{"compound": "monoclinic Zn16ZrTi7O32", "space_group": "C2/m", "method": "r²SCANh", "volume of the unit cell [Å³]": 1214, "number of formula units Z": 2, "volume per atom [Å³]": 10.84}
{"compound": "rhombohedral potassium tribromide", "space_group": "R-3m", "method": "PBEsol", "cell volume V (hexagonal axes, Z = 3) [Å³]": 552.2, "volume per atom [Å³]": 46.02}